Calculated properties

- tantalum arsenide (I4₁md): PET-OMAD-S (machine-learned potential) unit-cell volume (8 atoms) 136.6 Å³
- MgNiF₄ (Cmmm): PBE+U unit cell volume 140.3 Å³, number of formula units Z 2, volume per atom 11.69 Å³
- Sc₂Ge (P6₃/mmc): PBEsol unit-cell volume (6 atoms) 113.8 Å³
- GdFe₄Si₄ (P4/nmm): r2SCAN cell volume 233.8 Å³, number of atoms in the cell 18
- γ-nitrogen: HSE06+D3 (remark: doubtful: two programs disagree under rev-vdW-DF2) cell volume V 84.07 Å³, number of atoms in the cell 4
- La2MgVO6 (R-3): r2SCAN cell volume V (hexagonal axes) 356.7 Å³, number of formula units Z 3
- Cu₄Bi₄Hf₂O₈SeS₃ (Amm2): SevenNet-l3i5 (machine-learned potential) unit cell volume (Z = 2) 649.6 Å³
- Y₄Li₂InGa (R3̄m): r2SCAN volume of the conventional unit cell (hexagonal axes) 592.3 Å³, number of atoms in the cell 24